Computed values

We ran r²SCAN+rVV10 on the (11-1) surface of Cu2SiTe3 (space group Cc) (ending in 2 Cu over Te) and found that its electron work function is 4.8 eV.